DFT results

Q: What does r²SCAN give for Ca6Cu3Al19Sn2 [P2, no. 3] (well-separated dopants) (remark: doubtful: it includes the strain energy of another functional's geometry)?
A: The pair association energy (negative favors association) is 0.449 eV.